Within TASK, Ag2HgI2Br2 [C2] is found to have a calculated TASK lowest direct band gap minus fundamental band gap of 0.00 eV.
MgSnCl6 [P312] was studied in TASK, where its calculated TASK lowest direct band gap minus fundamental band gap equals 0.07 eV.
Within TASK, Ag2HgI4 [I-4] is found to have a calculated TASK lowest direct band gap minus fundamental band gap of 0.00 eV.
K3GaF6 [Fm-3m] was studied in TASK, where its calculated TASK lowest direct band gap minus fundamental band gap equals 0.00 eV.
Within TASK, ScNiAs [F-43m] is found to have a calculated TASK lowest direct band gap minus fundamental band gap of 0.73 eV.